Formula  Space group  Case  Method  Remark  Result
monoclinic ZrNF (zirconium nitride fluoride)  P21/c  -  r2SCAN+rVV10  -  computed band gap 2.6 eV
orthorhombic Nb-W-Al-Rh compound NbWAl2Rh2  Imm2  -  HSE06  -  computed band gap 0.0 eV
monoclinic zirconium oxide  -  pair made of a lanthanum-for-zirconium substitution and a nitrogen-for-oxygen substitution  HSE06  the host may rearrange around La_Zr–N_O(+5); La_Zr–N_O(+5) may not be converged  total magnetisation (charge state +5) 1 Bohr magnetons
GaAs/GaAsP (43.75% P) (substrate: GaAs(001))  -  -  HSE06 + SOC  -  band offset CBM(GaAs0.5625P0.4375) − CBM(GaAs) 0.246 eV; band offset VBM(GaAs) − VBM(GaAs0.5625P0.4375) 0.122 eV; computed band gap Eg of GaAs 1.304 eV; computed band gap Eg of GaAs0.5625P0.4375 1.672 eV
wurtzite gallium(III) nitride  -  hydrogen interstitial defect  HSE06  shallow levels aren't counted  maximum stable defect charge q 1 e; minimum stable defect charge q -1 e
orthorhombic Au-Li compound AuLi2  Pnma  -  HSE06  doubtful: it includes the strain energy of another functional's geometry  ΔEf -0.4 eV per atom
KBa2Br5  Immm  -  r2SCAN+rVV10  -  electron effective mass for density of states calculations 0.41 mₑ; effective density of states for electrons at T = 300 K 6.6e+18 cm^-3; energy of the next conduction band above the lowest one 0.27 eV; mh 13 mₑ; DOS effective mass m*_DOS (holes) 11 mₑ; effective density of states for holes at T = 300 K 9.2e+20 cm^-3
cubic strontium difluoride  Fm-3m  at the r²SCAN equilibrium geometry  HSE06 with spin-orbit coupling  -  computed direct band gap 9.09 eV